First-principles data

crystal & symmetry & system & theory & remark & result \\
\hline
Pb$_{3}$ZnO$_{4}$ & P$\bar{4}$3n, no. 218 & - & HSE06 with spin-orbit coupling & - & band gap by HSE06 with spin-orbit coupling 0.00 eV; inversion energy by HSE06 (negative if inverted) -0.09 eV; topological band gap by HSE06 0.00 eV \\
Au$_{3}$In$_{20}$NbSe$_{32}$ & Cm, no. 8 & - & r²SCAN+rVV10 & - & energy of formation -0.6 eV per atom \\
RbBiCr$_{4}$O$_{14}$ & P2$_{1}$/c, no. 14 & Cr interstitial, in equilibrium with the phases into which the crystal would decompose & r²SCAN with HSE06 band edges & further charges may be stable & formation energy with Fermi level at valence band top (charge 0) 4.03 eV \\
FrCuCl4 & C2/c & - & r²SCAN + SOC & - & valence spin splitting 0.00 meV; valence spin splitting coefficient α 0.00 eV Å; conduction spin splitting 0.00 meV; conduction spin splitting coefficient α 0.00 eV Å \\